double perovskite La2FeCrO6 (R-3, No. 148) by r²SCAN+U -> electron density-of-states effective mass 9.22 m_0, closest approach in energy of the next band to the lowest conduction band in the vicinity of the CBM 0.00 eV, electron effective mass in the lightest direction 4.41 m_0, maximum directional electron effective mass 4.42 m_0, energy separation to the next conduction band at the CBM 0.22 eV, hole density-of-states effective mass 6.21 m_0
ilmenite-type MgSnO3 (R-3) by r2SCAN meta-GGA -> electron density-of-states effective mass 0.32 m_0, electron effective mass in the lightest direction 0.32 m_0, maximum directional electron effective mass 0.34 m_0, energy separation to the next conduction band at the CBM 3.30 eV, hole density-of-states effective mass 8.97 m_0, mh* along the lightest direction 2.45 m_0
CuAuCl4 (C2/c, No. 15) by r2SCAN meta-GGA -> electron density-of-states effective mass 1.35 m_0, r2SCAN electron effective mass mn* (minimum over directions) 0.72 m_0, maximum directional electron effective mass 2.24 m_0, energy separation to the next conduction band at the CBM 0.59 eV, hole density-of-states effective mass 18.56 m_0, mh* along the lightest direction 9.88 m_0
CaMn2As2 (P63/mmc, No. 194) by r2SCAN meta-GGA -> electron density-of-states effective mass 2.35 m_0, electron effective mass in the lightest direction 0.84 m_0, maximum directional electron effective mass 1.10 m_0, energy separation to the next conduction band at the CBM 0.69 eV, hole density-of-states effective mass 0.87 m_0, mh* along the lightest direction 0.39 m_0
ZnAl2O(BO3)2 (R32, No. 155) by r²SCAN+rVV10 -> electron density-of-states effective mass 0.53 m_0, electron effective mass in the lightest direction 0.53 m_0, maximum directional electron effective mass 0.54 m_0, energy separation to the next conduction band at the CBM 2.54 eV, hole density-of-states effective mass 10.18 m_0, mh* along the lightest direction 2.08 m_0
InCrO3 (Pnma, No. 62) by r²SCAN+U -> electron density-of-states effective mass 0.35 m_0, closest approach in energy of the next band to the lowest conduction band in the vicinity of the CBM 0.97 eV, electron effective mass in the lightest direction 0.32 m_0, maximum directional electron effective mass 0.41 m_0, energy separation to the next conduction band at the CBM 1.06 eV, hole density-of-states effective mass 3.89 m_0
HfGeTe4 (Cmc21, No. 36) by r²SCAN+D4 -> electron density-of-states effective mass 0.70 m_0, closest approach in energy of the next band to the lowest conduction band in the vicinity of the CBM 0.00 eV, electron effective mass in the lightest direction 0.34 m_0, maximum directional electron effective mass 0.61 m_0, energy separation to the next conduction band at the CBM 0.00 eV, hole density-of-states effective mass 0.52 m_0
Ba2PdO3 (Immm, No. 71) by r2SCAN meta-GGA -> electron density-of-states effective mass 1.24 m_0, electron effective mass in the lightest direction 0.17 m_0, maximum directional electron effective mass 6.50 m_0, energy separation to the next conduction band at the CBM 2.41 eV, hole density-of-states effective mass 4.08 m_0, mh* along the lightest direction 1.09 m_0